First-principles data

compound & space group & case & method & result & experiment \\
\hline
Zr6RuN4 & Cmcm, No. 63 & - & r²SCAN & distance to the convex hull 35 meV per atom; cohesive energy 6.95 eV per atom; D(E_F) 0.39 per eV per atom; unenhanced Sommerfeld coefficient γ 10.2 mJ/(mol K²); D_calc 7.47 g/cm^3 & - \\
GaNbO4 & C2/m, No. 12 & - & r2SCAN, quasi-harmonic to first order, at constant pressure, with the electrons' part, if any & r2SCAN isobaric heat capacity at 300 K 112.2 J/(mol K) & - \\
hcp Ca & - & - & PBEsol & entropy at 298.15 K 42.65 J/(mol K) & Ca (fcc, Fm-3m): standard entropy = 41.6 J/(mol K) (298 K) \\
Mg3(AsO4)2 & P21/c & - & r²SCAN & entropy of lattice vibrations at 50 K 10 J/(mol K); entropy of lattice vibrations at 100 K 47 J/(mol K); entropy of lattice vibrations at 200 K 136 J/(mol K); entropy of lattice vibrations at 298 K 218 J/(mol K); entropy of lattice vibrations at 600 K 403 J/(mol K); entropy of lattice vibrations at 1000 K 558 J/(mol K) & Mg3(AsO4)2 (phase not stated): standard entropy = 225.1 J/(mol K) (single crystal, 298.15 K) \\
V2Sn3Se10 & C2/m, No. 12 & - & PBEsol+DMFT & Sommerfeld parameter γ 66.02 mJ/(mol K²) & - \\
HfV3P2 & I4mm, No. 107 & biaxial ε_∥ = -0.75%, (110) plane & PBEsol+DMFT & Sommerfeld parameter γ 15.240 mJ/(mol K²) & - \\
La2Cr2C3 & C2/m & - & r²SCAN & distance to the convex hull 20 meV per atom; cohesive energy 5.60 eV per atom; D(E_F) 0.49 per eV per atom; unenhanced Sommerfeld coefficient γ 8.19 mJ/(mol K²); D_calc 6.51 g/cm^3 & - \\
NiPtP4 & P21/c & element: Pt & HSE06, harmonic, at constant volume & C_V (298 K, harmonic, HSE06) 121.8 J/(mol K) & - \\
TaMoGe2Si2 & C2/m, No. 12 & - & PBEsol+DMFT & Sommerfeld parameter γ 4.164 mJ/(mol K²) & - \\
GaAl3O6 & P-1 & - & r²SCAN & V(300 K) 9.69 Å3/atom; crystal density (300 K) 4.23 g/cm^3; static bulk modulus 198 GPa; K(T = 0 K) 193 GPa; K(T = 300 K) 192 GPa; constant-pressure heat capacity at 300 K 166 J/(mol K) & - \\
FeIr2Zn & P4/mmm & +3% biaxial strain in the (001) plane, other dimensions held & PBEsol+DMFT & Sommerfeld parameter γ 38.668 mJ/(mol K²) & - \\
ZrP2 & P4/nmm, No. 129 & - & r²SCAN & distance to the convex hull 39 meV per atom; cohesive energy 5.20 eV per atom; D(E_F) 0.32 per eV per atom; unenhanced Sommerfeld coefficient γ 2.25 mJ/(mol K²); D_calc 5.02 g/cm^3 & ZrP2 (Pnma): density = 5.098 g/cm³ (X-ray) \\